Simulation summary

TiCoRhIr (Pmmm, no. 47)
functional: r2SCAN meta-GGA
λ at the reflectance dip: 720 nm
dip reflectivity R_dip: 57 %

Mg2Ni3As (P6_3/mmc, no. 194)
functional: r2SCAN meta-GGA
λ at the reflectance dip: 600 nm
dip reflectivity R_dip: 49 %

Ti3Ni4Ga2 (P-3m1, no. 164)
functional: r2SCAN meta-GGA
λ at the reflectance dip: 630 nm
dip reflectivity R_dip: 46 %

Sr3AuZn (Pmmn, no. 59)
functional: r2SCAN meta-GGA
λ at the reflectance dip: 390 nm
dip reflectivity R_dip: 34 %